Conduction electrons in orthorhombic copper germanium telluride (space group Imm2, no. 44) was studied in r²SCAN + SOC (remark: The undoped crystal's own electrons and holes change the coefficient by 10 μV/K or more up to 10²⁰ per cm³ at 300 K, up to 10²¹ at 600 K and up to 10²¹ at 900 K, and the second set's often at heavier doping and lower temperature too. Those values, of which some even have their sign reversed, hang on the overlap, and on giving electrons and holes the same relaxation time. r2SCAN can close a real gap), where its largest ratio of power factor to scattering time at 300 K equals 1.3 ×10¹⁰ W/(m K² s), its largest ratio of power factor to scattering time at 600 K equals 4.8 ×10¹⁰ W/(m K² s) and its largest ratio of power factor to scattering time at 900 K equals 8.3 ×10¹⁰ W/(m K² s).
orthorhombic Ni7PtCoFe3 (space group Pmmm, no. 47) was studied in rMS-RPBEl, where its N(E) within ~0.4 eV of E_F equals 0.634 states/eV per atom, its spin polarization P close to the Fermi level equals -50.17 % and its maximum atom-resolved spin moment equals 3.039 μB.
Within HSE06 + SOC, p-type carriers in tetragonal CdCu2GeTe4 (space group I-42m, no. 121) is found to have a maximum PF/τ at 600 K with a Seebeck coefficient of at least 100 μV/K in magnitude of 14 ×10¹⁰ W/(m K² s) and a maximum PF/τ at 900 K with a Seebeck coefficient of at least 100 μV/K in magnitude of 30 ×10¹⁰ W/(m K² s).
Ba3Hg10In (space group Immm) was studied in r2SCAN, where its electric field gradient (EFG) V_zz at indium nuclei equals -9.86 ×10²¹ V/m², its η_Q(In) equals 0.07, its magnitude of the In quadrupole coupling constant equals 184 MHz and its highest-frequency In NQR line equals 30.7 MHz.
Within r2SCAN, tetragonal Al8Cu4Pr (space group I4/mmm, no. 139) is found to have a mean atomic volume of 15.3 Å3/atom.
infinite-layer CuSrO2 (space group P4/mmm, no. 123) (-1.5% axial strain in the [001] direction) was studied in HSE06, where its mean atomic volume equals 13.0 Å3/atom.
Within r²SCAN+rVV10, a film of LaCu2(10-11) [P6/mmm] on AlGaN2(010) [Pmc2_1] [wurtzite (10-10)] (remark: this method failed a lab check: work of separation) is found to have a work of separation (WoS) of 2.63 J/m2.
Within r2SCAN, LiGaSiO4 (space group Pna21) is found to have a highest linear electro-optical (Pockels) coefficient of 0.37 pm/V, a maximum n³r of 1.61 pm/V and a maximum n³r/ε with ε along the applied field of 0.29 pm/V.
Within r2SCAN, hexagonal Ir3ZrB4 (space group P6_3/m, no. 176) is found to have a ħω_p of 3.08 eV, an RMS Fermi velocity of 3.46 ×10⁵ m/s, a product of electrical resistivity ρ and carrier mean free path λ of 19.1 ×10⁻¹⁶ Ω m², an ω_p,min of 2.41 eV, a max. plasma freq. of 4.11 eV and a figure of merit ρλ along the optimal transport axis of 11.5 ×10⁻¹⁶ Ω m².
Within r2SCAN, monoclinic trizinc bis(orthophosphate) (space group P2_1/c, no. 14) is found to have an elastic tensor component C11 of 180 GPa, an elastic tensor component C12 of 84.0 GPa, an elastic tensor component C13 of 35.1 GPa, an elastic tensor component C22 of 137 GPa, an elastic tensor component C23 of 71.8 GPa and an elastic tensor component C33 of 123 GPa.
orthorhombic IrRh5Ti2 (space group Pbam, no. 55) was studied in r2SCAN, where its DOS at E_F equals 0.74 per eV per atom.
Within r²SCAN+rVV10, amorphous (La2O3)0.238(Al2O3)0.231(ZrO2)0.462(Nb2O5)0.069 (remark: a learned potential made the glass) is found to have a ρ of 5.107 g cm⁻³, a modulus of elasticity of 96.416 GPa, a cation coordination number (mean) of 5.937, an average bond length d_avg of 2.181 angstrom and an energy of formation of -3.501 eV per atom.
hexagonal InNiTh (space group P-62m, no. 189) was studied in r2SCAN, where its rms electron speed at E_F equals 0.35 ×10⁶ m/s, its logarithmic average phonon frequency ω_log equals 9.4 meV, its λ-weighted rms phonon frequency √⟨ω²⟩ equals 11 meV, its electron-phonon coupling constant λ times mean square phonon energy equals 53 meV², its phonon energy at which the cumulative electron-phonon coupling λ(ω) reaches half its total equals 10 meV and its phonon cutoff energy equals 27 meV.
a film of GaAs(110) [F-43m] on Si3N4(10-10) [P31c] was studied in r²SCAN+rVV10, where its work of separation (WoS) equals 1.35 J/m2, its minimum distance across the interface d_min equals 1.91 angstrom and its potential step due to the interface dipole equals 0.36 eV.
Within r2SCAN, the (111) face of cubic Al7Ni3 (space group Im-3m, no. 229) (terminated by Al over Ni3Al3) is found to have a vacuum work function of 4.17 eV.
Within r²SCAN+rVV10, orthorhombic NbAu3Te4 (space group Fmm2, no. 42) is found to have a mass density of 8.58 g cm⁻³, a decomposition energy (negative if stable) of 71 meV/atom and a cohesion energy of 3.70 eV per atom.